Simulation summary

With r2SCAN+rVV10, we obtain for Rb2Th(SH)2S2 (C2/m) a hull distance of 70 meV per atom, a cohesive energy per atom of 4.10 eV/atom, a ρ_calc of 3.85 g cm⁻³ and a ΔE_f with SOC of -1.325 eV/atom.
With DFT-r2SCAN, we obtain for CsH8LaN4 (Cc, #9) a hull distance of 0.0 meV per atom, a cohesive energy per atom of 3.61 eV/atom and a ρ_calc of 2.95 g cm⁻³.